DFT results

Q: What does r²SCAN give for Sr2Rh4BiSb3 (space group P-4m2)?
A: The relative change in magnetic moment per unit volumetric strain, (dM/M)/(dV/V) is 1.50 and the B is 98.9 GPa.

Task: estimate the r²SCAN result for CuMg3Sn2S8 (space group Imm2, No. 44).
Answer: relative change in magnetic moment per unit volumetric strain, (dM/M)/(dV/V) 0.39 and B 69.1 GPa

Task: estimate the r²SCAN result for Ti2CoGa (space group P4/mmm, No. 123).
Answer: relative change in magnetic moment per unit volumetric strain, (dM/M)/(dV/V) 0.45 and B 143 GPa

Task: estimate the r2SCAN+rVV10 result for La4GeBi2 (space group I-42d).
Answer: relative change in magnetic moment per unit volumetric strain, (dM/M)/(dV/V) 3.39 and B 50.0 GPa